First-principles data

According to DFT-PBEsol, In3GaN2As2 (Cmm2) has a v_t (polycrystal) of 2.223 km s⁻¹ and a Debye temperature (elastic) of 274.7 K.

According to PET-OMAD-S (machine-learned potential), triclinic WLu₂Y₄O₁₂ (P1̄) has a v_t (polycrystal) of 3.092 km s⁻¹ and a Debye temperature (elastic) of 434.8 K.

At the PET-OMat-S (machine-learned potential) level, monoclinic V₆PdPtSiGe₃ (Pm) shows a v_t (polycrystal) of 2.579 km s⁻¹ and a Debye temperature (elastic) of 356.7 K.

According to DFT-PBEsol, monoclinic VNa₂S₂F (C2/m) has a v_t (polycrystal) of 3.284 km s⁻¹ and a Debye temperature (elastic) of 434.1 K.

At the DFT-PBEsol level, rhombohedral ordered Ga₀.₈Al₀.₂P₀.₆As₀.₄ (R3m) shows a v_t (polycrystal) of 3.324 km s⁻¹ and a Debye temperature (elastic) of 397.1 K.

According to DFT-r2SCAN, Co2Cu2Al (I4/mmm) (remark: doubtful: it relaxed to a cell whose proportions differ from the given one's by over 8%) has a v_t (polycrystal) of 2.815 km s⁻¹ and a Debye temperature (elastic) of 413.6 K.

At the DFT-PBEsol level, Fe3Al2Pb (P-3m1) shows a v_t (polycrystal) of 3.016 km s⁻¹ and a Debye temperature (elastic) of 426.0 K.

At the SG4 level, orthorhombic ordered Cd₀.₂Zn₀.₈Se₀.₂Te₀.₈ (Imm2) shows a v_t (polycrystal) of 1.922 km s⁻¹ and a Debye temperature (elastic) of 211.2 K.